Computed values

At the OFR2 level, Mg6SnAl (space group P4/mmm) (on the lattice of Mg6GaAl) shows an electronic density of states near the Fermi level (within about 0.2 eV) of 0.400 states/eV per atom.
At the PBEsol level, the (100) surface of Ni5Ga2Si (space group I4/mmm) (9.1 Å film) shows an electronic density of states near the Fermi level (within about 0.2 eV) of 0.753 states/eV per atom.
According to HSE06, Y2PdAg (space group P4/mmm) has an electronic density of states near the Fermi level (within about 0.2 eV) of 0.645 states/eV per atom and an average electron speed at the Fermi level of 5.891 10⁵ m/s.
According to mBEEF, a (11-20)-oriented surface of TaNb3C2N2 (space group P-6m2, hexagonal) (7.5 Å thick) has an electronic density of states near the Fermi level (within about 0.2 eV) of 0.595 states/eV per atom.
At the PBEsol level, Sc2GeSb (space group R-3m, rhombohedral) (at the lattice parameters of Sc2SnSb) shows an electronic density of states near the Fermi level (within about 0.2 eV) of 0.582 states/eV per atom and an average electron speed at the Fermi level of 4.830 10⁵ m/s.
According to HSE06, VMn3Ga2C2 (vanadium manganese gallium carbide) (space group P3m1, trigonal) has an electronic density of states near the Fermi level (within about 0.2 eV) of 0.246 states/eV per atom, a spin polarization near EF of -25.97 % and a maximum atom-resolved spin moment of 3.399 Bohr magnetons.
At the rVV10+SOC level, intermetallic CrAu3 (space group Pm-3m, cubic) shows an electronic density of states near the Fermi level (within about 0.2 eV) of 0.491 states/eV per atom, a maximum atom-resolved spin moment of 3.795 Bohr magnetons and a largest absolute orbital contribution to an atom's magnetic moment of 0.035 Bohr magnetons.
At the LDA level, intermetallic VRh (space group Pm-3m, cubic) shows an electronic density of states near the Fermi level (within about 0.2 eV) of 1.708 states/eV per atom, an average electron speed at the Fermi level of 2.921 10⁵ m/s, a spin polarization near EF of 33.07 % and a maximum atom-resolved spin moment of 1.022 Bohr magnetons.
According to SG4, V3Cr3Ge2 (space group Pmm2) has an electronic density of states near the Fermi level (within about 0.2 eV) of 0.484 states/eV per atom.
According to LDA, intermetallic NbTi2Mo3 (space group Amm2, orthorhombic) has an electronic density of states near the Fermi level (within about 0.2 eV) of 1.241 states/eV per atom.
According to LDA, GeSi3 (space group Cc) (+3% uniaxial strain along [100], other dimensions held) has an electronic density of states near the Fermi level (within about 0.2 eV) of 0.129 states/eV per atom.
At the r2SCAN level, Mo2WRu4Co (space group C2/m) (on the lattice of Nb2WRu4Co) shows an electronic density of states near the Fermi level (within about 0.2 eV) of 0.812 states/eV per atom, a spin polarization near EF of -7.65 % and a maximum atom-resolved spin moment of 1.278 Bohr magnetons.
At the LDA level, GeSe2 (space group R-3m) shows an electronic density of states near the Fermi level (within about 0.2 eV) of 0.565 states/eV per atom and an average electron speed at the Fermi level of 4.348 10⁵ m/s.
At the WC level, Ca2Ag3 (space group P-3m1) shows an electronic density of states near the Fermi level (within about 0.2 eV) of 0.525 states/eV per atom.
At the rev-vdW-DF2 level, intermetallic Sc4ZrCu (space group P4/mmm, tetragonal) shows an electronic density of states near the Fermi level (within about 0.2 eV) of 1.306 states/eV per atom.
According to HSE06, TiVN (space group P4/mmm) (on the lattice of TiTaN) has an electronic density of states near the Fermi level (within about 0.2 eV) of 0.287 states/eV per atom and an average electron speed at the Fermi level of 3.285 10⁵ m/s.